With r²SCAN, we obtain for the Ni-Au-Cu-Sn compound Ni$_{2}$AuCuSn$_{4}$ [#164] a cell volume of 148.8 Å³ and a number of atoms in the cell of 8.
With PET-MAD-S 1.6 (machine-learned potential), we obtain for Pb$_{5}$S$_{4}$Se [#87] a unit cell volume of 546.2 Å³ and a number of formula units Z of 2.